Calculated properties

| compound | space group | functional | result |
|---|---|---|---|
| TiNbO4 | I-4m2, tetragonal | GGA-PBEsol | volume of the conventional unit cell (12 atoms) 145.6 Å³ |
| MnNi4 | Cmmm, orthorhombic | revTPSS | volume of the conventional unit cell (Z = 4) 215.2 Å³ |
| Ti4Rh2N | Fd-3m, cubic | r2SCAN meta-GGA | volume of the conventional unit cell 1541 Å³; number of atoms in the cell 112 |
| Mg2TaN3 | Cmc21, orthorhombic | HSE06 hybrid DFT | volume of the conventional unit cell (24 atoms) 315.8 Å³; volume per atom 13.16 Å³ |
| PtNiCuAl3 | P3m1 | GGA-PBEsol | volume of the conventional unit cell 77.99 Å³; number of atoms in the cell 6; volume per atom 13.00 Å³ |
| Ge2AsS2 | C2/m | vdW-DF-cx | volume of the conventional unit cell 436.4 Å³; number of atoms in the cell 20 |
| orthorhombic-I HfO2 | Pbca | r2SCAN meta-GGA | volume of the conventional unit cell 261.6 Å³; number of formula units Z 8 |
| β-Ga2O3 | - | MACE-MPA-0 (machine-learned potential) | volume of the conventional unit cell (Z = 4) 218.6 Å³ |
| Ra5Al5Pb | P-6m2, hexagonal | r2SCAN meta-GGA | volume of the conventional unit cell (Z = 1) 400.3 Å³; volume per atom 36.39 Å³ |
| MgTiPt4Ga2 | Amm2, orthorhombic | r2SCAN meta-GGA | volume of the conventional unit cell 247.1 Å³; number of formula units Z 2 |
| VWSi4 | F222, orthorhombic | MACE-MPA-0 (machine-learned potential) | volume of the conventional unit cell 314.0 Å³; number of atoms in the cell 24 |
| BaAuGa2Al | I-4m2 | DFT-LDA | volume of the conventional unit cell 213.5 Å³; number of formula units Z 2 |
| Be2InN2Cl | P-6m2 | MS2 | volume of the conventional unit cell (Z = 1) 66.43 Å³; volume per atom 11.07 Å³ |
| rhombohedral Sb2Te3 | R-3m, rhombohedral | PBE+D3(BJ) | volume of the conventional unit cell (hexagonal axes) 472.4 Å³; number of atoms in the cell 15 |
| Mg2PtSn2 | C2/m | r2SCAN meta-GGA | volume of the conventional unit cell 440.2 Å³; number of atoms in the cell 20 |
| rock-salt LaP | Fm-3m | BEEF-vdW | volume of the conventional unit cell (8 atoms) 223.4 Å³; volume per atom 27.93 Å³ |